formula  symmetry  theory  volume of the unit cell (8 atoms) [Å³]
TiTaCo$_{2}$Al$_{4}$  Pmm2, No. 25  r²SCAN  111.9